Computed values

At the r2SCAN+rVV10 level, PtSi(101) grown on Hf(0001) shows a work of separation of 4.26 J/m², a shortest distance across of 2.59 Å and a contact potential of 0.438 eV.
According to r2SCAN+rVV10, P-3m1 HfSe2(0001) on P41212 TeO2(101), fit 2 has a work of separation of 0.241 J/m², a shortest distance across of 3.23 Å and an interface dipole of -0.121 eV.
According to r2SCAN+rVV10, Gd2BiO2(001) grown on CaS(100) (remark: this method failed a lab check: work of separation) has a work of separation of 0.904 J/m².
At the r2SCAN+rVV10 level, Ag(100) grown on Sr3P4(010) (remark: this method failed a lab check: work of separation) shows a work of separation of 0.971 J/m².
At the r2SCAN+rVV10 level, YNbO4(22-1) grown on Cu2CdSiS4(010) shows a work of separation of 0.68 J/m², a shortest distance across of 2.03 Å and an interface dipole of -0.15 eV.
According to r2SCAN+rVV10, NiAl(110) grown on TaO2(100) has a work of separation of 1.35 J/m², a shortest distance across of 1.85 Å and a contact potential of 0.51 eV.
According to r2SCAN+rVV10, TbZn(100) grown on ZnCO3(10-14) (remark: this method failed a lab check: work of separation) has a work of separation of 1.77 J/m².
According to r2SCAN+rVV10, ZnO(11-20) grown on GaP(100) has a work of separation of 1.57 J/m², a shortest distance across of 1.89 Å and an interface dipole of 0.41 eV.